compound	space group	system	theory	result
(1 0 0)-oriented NiRb<sub>2</sub>Cl<sub>5</sub> surface	I4mm	thickness t = 10.5 Å	HISS	surface electron affinity 6.11 eV
BeLiP	P4/nmm	at 600 kelvin	r2SCAN	lattice thermal conductivity along the a axis within a single 100 nm grain 4.3 W/mK; grain-interior phonon thermal conductivity parallel to b at 100 nm grain size 4.3 W/mK; single-grain lattice thermal conductivity κ<sub>l</sub> (c axis, 100 nm grain) 2.0 W/mK
HgAsP	R3m	free holes	HSE06 with spin–orbit coupling	maximum power factor divided by relaxation time at 300 K 19 ×10¹⁰ W/(m K² s); maximum power factor divided by relaxation time at 600 K 37 ×10¹⁰ W/(m K² s); maximum power factor divided by relaxation time at 900 K 67 ×10¹⁰ W/(m K² s)
InAl3N4	Pm	-	PBEsol	isotropic aggregate V<sub>P</sub> 8.305 km s⁻¹; polycrystalline transverse sound velocity 4.622 km s⁻¹; elastic Debye temperature θ<sub>D</sub> 676.7 K
CoCuF<sub>5</sub>	C2/c	-	r2SCAN+U	principal component of the electric field gradient at the copper site -18.3 ×10²¹ V/m²; EFG asymmetry parameter η at the Cu site 0.07; Cu quadrupolar coupling magnitude 97.4 MHz; highest Cu NQR frequency 48.7 MHz; principal component of the electric field gradient at the cobalt site 21.0 ×10²¹ V/m²; EFG asymmetry parameter η at the Co site 0.12
CrCeBa<sub>2</sub>O<sub>6</sub>	I4/mmm	-	r2SCAN+U	Cr quadrupolar coupling magnitude 31.3 MHz; highest Cr NQR frequency 16.7 MHz
CaPdSeO6	P312	-	r2SCAN	ordinary refractive index 2.399; n (E ∥ c) 1.815
Cr<sub>2</sub>Cs<sub>3</sub>Br<sub>9</sub>	P6<sub>3</sub>/mmc	-	r2SCAN+U+rVV10	electron density-of-states effective mass 3.4 m0; N<sub>C</sub> (300 K) 1.6e+20 cm⁻³; separation between the lowest conduction band and the next one of the same spin 0.00 eV; effective mass (holes) 3.6 m0; m*<sub>DOS</sub>,h 2.8 m0; effective valence band density of states (300 K) 1.2e+20 cm⁻³